Computed values

Q: What does DFT-r2SCAN give for selenium dissolved at low concentration in BHf2N (Cmcm, #63)?
A: The enthalpy of solution of Se substituting for N is 0.78 eV, the enthalpy of solution of Se substituting for N at the solubility limit is 3.68 eV and the volume change per Se atom substituting for N is 16.6 Å³.